First-principles data

[MACE-MPA-0 (machine-learned potential)] Ta3B4 (#71), biaxially strained by -1.2% in the (001) plane: energy relative to the unstrained cell = 6.432 meV/atom, mean in-plane stress, positive in tension = -8.342 GPa
[LDA+SOC] ordered AlAs0.5Sb0.5 (#156), biaxially strained by +1% in the (0001) plane: energy relative to the unstrained cell = 2.077 meV/atom, mean in-plane stress, positive in tension = 1.335 GPa
[r²SCAN] LiNbO3-type ZnTiO3 (R3c), +0.75% shear strain between [0001] and [1-100]: energy relative to the unstrained cell = 0.137 meV/atom, shear stress = 0.553 GPa
[PBEsol] Ba2LaTaO6 (#148), biaxially strained by -3% in the (0001) plane: energy relative to the unstrained cell = 18.54 meV/atom, mean in-plane stress, positive in tension = -5.633 GPa